Calculations on argon in an interstitial position (Ar(i)) in ferroelectric orthorhombic HfO2 with DD-RSH-CAM (remark: further charges may be stable) yield a (0/2-) transition level above the valence band of 5.77 eV and a (0/2-) transition level below the conduction band of 1.42 eV.
Calculations on holes in PtGeS3 (space group C2/m) with r2SCAN + spin-orbit coupling yield an absolute Seebeck coefficient S(T = 600 K) at doping level N = 1e+18 cm⁻³ of 613 uV/K, an absolute Seebeck coefficient S(T = 600 K) at doping level N = 1e+19 cm⁻³ of 415 uV/K and an absolute Seebeck coefficient S(T = 600 K) at doping level N = 1e+20 cm⁻³ of 224 uV/K.
With SCAN, we obtain for Ti5Si3 (space group P63/mcm) a net spin moment of 0.00 μB per atom.
Calculations on Rh2InSi2 (space group I4/mmm) with DFT (r2SCAN) yield a bare conduction-electron plasma energy Ep of 5.14 eV, a lowest bare plasma energy over all polarisations of 3.90 eV, a lowest plasmon energy ħω_pl of 17.94 eV, a fraction of incident sunlight absorbed by an opaque specimen of 47 %, a light transmittance τv of a 10 nm layer of 34 % and a bandwidth of hyperbolic dispersion of 0.00 eV.
With DFT (r2SCAN), we obtain for orthorhombic Ta2Ag (space group Fmmm) an atomic volume of 17.7 Å^3/atom.
With r2SCAN+rVV10, we obtain for monoclinic LiLa2Te4 (space group P2_1/m) an average Bader volume of Li of 3.5 Å³, an average Bader volume of La of 23.4 Å³ and an average Bader volume of Te of 41.2 Å³.
Calculations on hexagonal Al5C3N (space group P6_3/mmc) with DFT (r2SCAN) yield a bulk modulus K of 180 GPa.
Calculations on tetragonal SrCo2GeP (100) (space group I4mm) (3.8 Å thick film) with hybrid DFT (HSE06) yield an E_vac − EF of 4.31 eV.
Calculations on monoclinic Ca4TbO(BO3)3 (space group Cm) (T = 300 K) with DFT (r2SCAN) yield a phonon thermal conductivity of 1.5 W/m-K, a lattice thermal conductivity of a polycrystal with 100 nm grains of 1.4 W/m-K, a phonon thermal diffusivity of 0.65 mm²/s and a ρc_v of 2.30 MJ/(m³ K).
Calculations on monoclinic In2F3 (space group C2/m) with HSE06+BSE yield a binding energy of the first direct exciton of 0.513 eV and an excitation energy of the lowest-lying bright excitonic state of 2.358 eV.
With r2SCAN+rVV10, we obtain for amorphous Al67La33 oxide (remark: a learned potential made the glass) an amorphous limit of thermal conductivity (Cahill–Pohl) at room temperature of 0.99 W/m-K, a glass-limit thermal conductivity from Cahill's formula for T ≫ ΘD of 1.1 W/m-K, a speed of sound (longitudinal) of 5.55 km s⁻¹ and a transverse speed of sound of 2.88 km s⁻¹.
With DFT (r2SCAN), we obtain for cubic SrPd4Ge12 (space group Im-3) an electronic DOS at the Fermi energy of 0.46 per eV per atom.
With DFT (r2SCAN), we obtain for hexagonal Ba5In3Ga2Sn (space group P-6m2) (remark: metallic, and in good metals electrons carry most of the heat) a Pugh ratio (K/G) of 1.65, a longitudinal sound velocity of 3.15 km s⁻¹, a transverse elastic wave velocity vt of 1.82 km s⁻¹, a Debye-averaged speed of sound of 2.03 km s⁻¹, a Debye temperature of 186 K and an amorphous limit of the lattice thermal conductivity of 0.36 W/m-K.
With DFT (r2SCAN), we obtain for orthorhombic LiInGeO4 (space group Pnma) a formation energy of -1.98 eV atom⁻¹.
With hybrid DFT (HSE06), we obtain for monoclinic Ba2Pt3IrO12 (space group C2/m) a calculated energy gap for one spin direction of 1.27 eV.
Calculations on Hf2Mn7 (space group C2) with DFT (r2SCAN) yield a shortest Mn–Mn bond length of 2.46 Å and a nearest-neighbour bond length d(Hf–Mn) of 2.90 Å.
Calculations on cubic In2WN4 (space group Fd-3m) (temperature: 300, grain: 20) with r2SCAN+rVV10 yield a κL along c at room temperature (r2SCAN-BTE) of 22.08 W/m-K.
Calculations on orthorhombic RbCuNpS3 (space group Cmcm) with DFT (r2SCAN) yield a net spin moment of 0.50 μB per atom.
Calculations on triclinic C10H20CdN10O10 (space group P-1) with r2SCAN+rVV10 yield a Pugh ratio (K/G) of 3.43, a longitudinal sound velocity of 4.22 km s⁻¹, a transverse elastic wave velocity vt of 1.93 km s⁻¹, a Debye-averaged speed of sound of 2.18 km s⁻¹, a Debye temperature of 310 K and an amorphous limit of the lattice thermal conductivity of 1.0 W/m-K.
Calculations on rhombohedral Y2CSb (space group R-3m) with DFT (r2SCAN) yield a spectral reflectance R(λ) at 450 nm of 47 %, a spectral reflectance R(λ) at 550 nm of 50 %, a spectral reflectance R(λ) at 633 nm of 49 % and a spectral reflectance R(λ) at 650 nm of 50 %.
With DFT (r2SCAN), we obtain for orthorhombic ZnRuGa (space group Pmmm) a frequency of the lowest Γ-point optical mode (negative values denote imaginary frequencies) of 109.5 1/cm, an electron-phonon interaction constant lambda of 0.250 and an electron mean free path at room temperature of 13.25 nm.
Calculations on a lithium substitutional on strontium (Li(Sr)) in monoclinic Sr2ScSbO6 with r2SCAN with HSE06 band edges yield an unpaired electron count at charge +1 of 0.00, an unpaired electron count at charge 0 of 1 and an unpaired electron count at charge -1 of 0.00.
With r2SCAN+rVV10, we obtain for monoclinic PoCl3F (space group C2/m) a formation energy of -1.22 eV atom⁻¹.
Calculations on trigonal ScMgIn (space group P3m1) with DFT (r2SCAN) yield an imaginary dielectric function ε2 (interband only) at 0.5 eV of 52, an imaginary dielectric function ε2 (interband only) at 0.75 eV of 52, an imaginary dielectric function ε2 (interband only) at 1 eV of 35, an imaginary dielectric function ε2 (interband only) at 1.25 eV of 31, an imaginary dielectric function ε2 (interband only) at 1.5 eV of 24 and an imaginary dielectric function ε2 (interband only) at 2 eV of 21.